First-principles data

Pu₃ScK₄S₈ in R3̄m, No. 166 by r²SCAN+rVV10 shifted to the HSE06 gap => calculated E_onset − E_g 0.00 eV, optical absorption edge at 10 μm⁻¹ (direct transitions only) 2.28 eV, coefficient of direct absorption for 589 nm light 0.00 per μm, theoretical maximum power conversion efficiency of a 0.5 μm thick solar cell from direct absorption 19.6 %